NbW3Ni2Al6 (space group #160) was studied in DFT (PBEsol), where its unit cell volume (hexagonal axes) equals 496.5 Å³, its number of atoms in the cell equals 36 and its volume per atom equals 13.79 Å³.

Within PET-OMAD-S (machine-learned potential), MgPtCu4 (space group #216) is found to have a volume of the conventional unit cell of 308.7 Å³ and a number of formula units Z of 4.

helvine (Be3Mn4Si3O12S) was studied in DFT (r2SCAN), where its cell volume V (Z = 2) equals 563.0 Å³.

GeSi2N4 (space group #122) was studied in PET-MAD-S 1.6 (machine-learned potential), where its conventional cell volume equals 281.7 Å³, its number of atoms in the cell equals 28 and its volume per atom equals 10.06 Å³.

orthorhombic stannous fluoride was studied in DFT (r2SCAN), where its cell volume (12 atoms) equals 219.1 Å³.

BaSn2S5 (space group Pccn) was studied in DFT (r2SCAN), where its volume of the unit cell equals 833.0 Å³ and its number of atoms in the cell equals 32.

ZrTaAlC (space group #44) was studied in DFT (PBEsol), where its cell volume equals 491.5 Å³, its number of formula units Z equals 8 and its volume per atom equals 15.36 Å³.

Within CHGNet 0.3.0 (machine-learned potential), Ba2TaIrO6 (space group #123) is found to have a conventional cell volume (Z = 1) of 140.6 Å³ and a volume per atom of 14.06 Å³.

Within DFT (PBEsol), AuLaO2 (space group P63/mmc) is found to have a volume of the conventional unit cell of 123.2 Å³ and a number of atoms in the cell of 8.

Ga2Al4PNAs4 (space group #8) was studied in DFT (PBEsol), where its conventional cell volume (24 atoms) equals 477.0 Å³.

Within rev-vdW-DF2, Hf2MoPd (space group P4/mmm) is found to have a cell volume V (Z = 1) of 71.57 Å³ and a volume per atom of 17.89 Å³.

Rh2AuZn3 (space group #65) was studied in SevenNet-l3i5 (machine-learned potential), where its cell volume V equals 175.7 Å³, its number of formula units Z equals 2 and its volume per atom equals 14.64 Å³.

Within optPBE-vdW, C6H9AlF3NO (space group #14) is found to have a unit-cell volume of 844.1 Å³ and a number of formula units Z of 4.

Within DFT (r2SCAN), Sc4FePt3 (space group #123) is found to have a unit cell volume (8 atoms) of 139.0 Å³.

NbCo4Ga3 (space group #139) was studied in DFT (PBEsol), where its volume of the unit cell (Z = 2) equals 193.7 Å³.

Rh2CuSi (space group Fm-3m) was studied in DFT (r2SCAN), where its unit cell volume (16 atoms) equals 199.1 Å³.